Calculated properties

Compound, Symmetry, System, Functional, Remark, Zero phonon line (electron capture at charge -1) [eV], Relaxation energy (electron capture at charge -1) [eV], Mean phonon energy (electron capture at charge -1) [meV], Lower bound on the Huang Rhys factor (electron capture at charge -1), Classical barrier to nonradiative capture (electron capture at charge -1) [eV], Emission peak if radiative (electron capture at charge -1) [eV]
tetragonal Ba3O7Zr2, I4/mmm, O_i, r2SCAN with HSE06 band edges, further charges may be stable, 2.60, 1.39, 47, 29.4, 0.26, 1.21